| crystal | symmetry | case | theory | remark | result |
|---|---|---|---|---|---|
| thortveitite (Sc2Si2O7) | C2/m | Mg_Sc | r2SCAN with HSE06 band edges | further charges may be stable | (−1/0) level relative to the valence band maximum 1.54 eV; (−1/0) level's depth below the conduction band minimum 4.85 eV |
| scheelite-type ScVO4 | - | N_O | r2SCAN with HSE06 band edges | further charges may be stable | (+1/+3) level relative to the valence band maximum 1.72 eV; (+1/+3) level's depth below the conduction band minimum 2.26 eV; (−1/+1) level relative to the valence band maximum 1.90 eV; (−1/+1) level's depth below the conduction band minimum 2.08 eV |
| hexagonal Sc2O2S | P63/mmc | v_S | r2SCAN with HSE06 band edges | further charges may be stable | (+1/+2) level relative to the valence band maximum 1.67 eV; (+1/+2) level's depth below the conduction band minimum 1.52 eV; (0/+1) level relative to the valence band maximum 2.25 eV; (0/+1) level's depth below the conduction band minimum 0.93 eV |
| amorphous GeO2 | - | Zn on Ge's site, mean over sites | DFT-HSE06 | this method failed its lab check; a learned potential made the glass | (−1/0) level relative to the valence band maximum 3.14 eV; (−1/0) level's depth below the conduction band minimum 2.08 eV; (−2/−1) level relative to the valence band maximum 2.86 eV; (−2/−1) level's depth below the conduction band minimum 2.36 eV; (−2/0) level relative to the valence band maximum 3.00 eV; (−2/0) level's depth below the conduction band minimum 2.22 eV |
| orthorhombic SrMgF4 | Cmc21 | Li_Sr | DFT-HSE06 | further charges may be stable | (0/+1) level relative to the valence band maximum 0.87 eV; (0/+1) level's depth below the conduction band minimum 8.25 eV; (−1/0) level relative to the valence band maximum 1.21 eV; (−1/0) level's depth below the conduction band minimum 7.91 eV |
| hexagonal GaS | P-6m2 | F_S, on the 2i site with fractional coordinates 2/3, 1/3, 0.15 | DD-RSH-CAM | - | (0/+1) level relative to the valence band maximum 1.47 eV; (0/+1) level's depth below the conduction band minimum 1.30 eV; (−1/0) level relative to the valence band maximum 1.69 eV; (−1/0) level's depth below the conduction band minimum 1.08 eV |
| tetragonal K2Mg2AsP | P4mm | O_P | DFT-HSE06 | - | (0/+1) level relative to the valence band maximum 1.74 eV; (0/+1) level's depth below the conduction band minimum 0.53 eV |
| monoclinic Mg2C3 | C2/m | v_C, Wyck. 2a, frac. coords. 0 0 0 | DD-RSH-CAM | further charges may be stable | (−2/−1) level relative to the valence band maximum 2.05 eV; (−2/−1) level's depth below the conduction band minimum 0.56 eV |
| delafossite AgRhO2 | R-3m | Sr_Ag | DFT-HSE06 | further charges may be stable | (0/+1) level relative to the valence band maximum 2.06 eV; (0/+1) level's depth below the conduction band minimum 0.04 eV |
| triclinic SrGeO3 | P-1 | H_i | DD-RSH-CAM | - | (−1/+1) level relative to the valence band maximum 5.70 eV; (−1/+1) level's depth below the conduction band minimum 1.74 eV |
| orthorhombic Mg3ZnO4 | Pmmm | v_Zn | DFT-HSE06 | - | (−2/−1) level relative to the valence band maximum 0.61 eV; (−2/−1) level's depth below the conduction band minimum 4.27 eV |
| tetragonal Ag2InAlSe4 | I-4 | Sn_In | r2SCAN+rVV10 with HSE06 band edges | - | (0/+1) level relative to the valence band maximum 1.29 eV; (0/+1) level's depth below the conduction band minimum 0.31 eV; (−1/0) level relative to the valence band maximum 1.49 eV; (−1/0) level's depth below the conduction band minimum 0.11 eV |
| triclinic Y3BiO7 | P-1 | Y_Bi, 1b position, fractional coordinates 0, 0, 0.5 | DFT-HSE06 | further charges may be stable | (−2/−1) level relative to the valence band maximum 0.86 eV; (−2/−1) level's depth below the conduction band minimum 2.19 eV |
| trigonal SrCu2GeS4 | P3221 | v_Cu | r2SCAN with HSE06 band edges | - | (−1/0) level relative to the valence band maximum 0.08 eV; (−1/0) level's depth below the conduction band minimum 2.31 eV |
| BeCN2 | I-4m2 | P on N's site | r2SCAN with HSE06 band edges | further charges may be stable | (0/+1) level relative to the valence band maximum 1.37 eV; (0/+1) level's depth below the conduction band minimum 3.63 eV; (−2/0) level relative to the valence band maximum 3.40 eV; (−2/0) level's depth below the conduction band minimum 1.61 eV |
| alpha-quartz SiO2 | - | Zn_Si | r2SCAN with HSE06 band edges | further charges may be stable | (−2/−1) level relative to the valence band maximum 4.45 eV; (−2/−1) level's depth below the conduction band minimum 3.33 eV |